Calculated properties

| Formula | Symmetry | Functional | Result |
|---|---|---|---|
| CdSnF6 | R-3 | DFT-PBEsol | volume of the unit cell (hexagonal axes) 368.4 Å³; number of atoms in the cell 24 |
| cubic aluminium nitride | F-43m | DFT (LDA) | conventional cell volume (8 atoms) 81.88 Å³; volume per atom 10.24 Å³ |